First-principles data

[r2SCAN+rVV10] SnMgTe2 in P3m1, no. 156: Mg-site Vzz = 0.169 ×10²¹ V/m², η of the EFG at Mg = 0.00, Mg NQCC (absolute value) = 0.815 MHz, highest-frequency Mg NQR line = 0.244 MHz, Sn-site Vzz = -2.59 ×10²¹ V/m², η of the EFG at Sn = 0.00
[r2SCAN+U] SrCoS2O8 in R-3, no. 148: Sr-site Vzz = 1.66 ×10²¹ V/m², η of the EFG at Sr = 0.00, Sr NQCC (absolute value) = 12.2 MHz, highest-frequency Sr NQR line = 2.04 MHz, Co-site Vzz = 9.25 ×10²¹ V/m², η of the EFG at Co = 0.00
[DFT-r2SCAN] Ta2Al2Sr4Li2ON8 in P21/c, no. 14: O-site Vzz = 2.93 ×10²¹ V/m², η of the EFG at O = 0.59, O NQCC (absolute value) = 1.82 MHz, highest-frequency O NQR line = 0.514 MHz
[r2SCAN+U] Cr2OCl2 in Fddd, no. 70: Cr-site Vzz = -2.81 ×10²¹ V/m², η of the EFG at Cr = 0.19, Cr NQCC (absolute value) = 10.2 MHz, highest-frequency Cr NQR line = 5.13 MHz, O-site Vzz = -0.99 ×10²¹ V/m², η of the EFG at O = 0.99
[DFT-r2SCAN] Ba2IrAuZn6 in Fm-3m: Ba-site Vzz = 0.00 ×10²¹ V/m², Ir-site Vzz = 0.00 ×10²¹ V/m², Au-site Vzz = 0.00 ×10²¹ V/m², Zn-site Vzz = -14.3 ×10²¹ V/m², η of the EFG at Zn = 0.00, Zn NQCC (absolute value) = 42.2 MHz
[DFT-r2SCAN] AlRu2Nb6 in C2/m, no. 12: Ru-site Vzz = 7.09 ×10²¹ V/m², η of the EFG at Ru = 0.04, Ru NQCC (absolute value) = 78.9 MHz, highest-frequency Ru NQR line = 23.7 MHz, Al-site Vzz = 1.22 ×10²¹ V/m², η of the EFG at Al = 0.55
[DFT-r2SCAN] Sr2AlSn3 in Cm: Al-site Vzz = 1.14 ×10²¹ V/m², η of the EFG at Al = 0.70, Al NQCC (absolute value) = 4.05 MHz, highest-frequency Al NQR line = 1.13 MHz
[r2SCAN+rVV10] C17H10BrNO4 in P21, no. 4: N-site Vzz = -2.22 ×10²¹ V/m², η of the EFG at N = 0.10, N NQCC (absolute value) = 1.10 MHz, highest-frequency N NQR line = 0.849 MHz, Br-site Vzz = 72.7 ×10²¹ V/m², η of the EFG at Br = 0.10
[DFT-r2SCAN] Pd3Gd in Pm-3m, no. 221: Gd-site Vzz = 0.00 ×10²¹ V/m², Pd-site Vzz = -11.0 ×10²¹ V/m², η of the EFG at Pd = 0.00, Pd NQCC (absolute value) = 175 MHz, highest-frequency Pd NQR line = 52.6 MHz
[DFT-r2SCAN] ScZrNi2Sn2 in R3m: Sc-site Vzz = -0.31 ×10²¹ V/m², η of the EFG at Sc = 0.00, Sc NQCC (absolute value) = 1.64 MHz, highest-frequency Sc NQR line = 0.351 MHz, Zr-site Vzz = 0.33 ×10²¹ V/m², η of the EFG at Zr = 0.00
[DFT-r2SCAN] Sc4BBr5 in C2/m, no. 12: B-site Vzz = -0.24 ×10²¹ V/m², η of the EFG at B = 0.14, B NQCC (absolute value) = 0.231 MHz, highest-frequency B NQR line = 0.116 MHz
[DFT-r2SCAN] HfCaNa2Se4 in P2/m, no. 10: Ca-site Vzz = 0.91 ×10²¹ V/m², η of the EFG at Ca = 0.74, Ca NQCC (absolute value) = 0.897 MHz, highest-frequency Ca NQR line = 0.181 MHz, Hf-site Vzz = -15.7 ×10²¹ V/m², η of the EFG at Hf = 0.16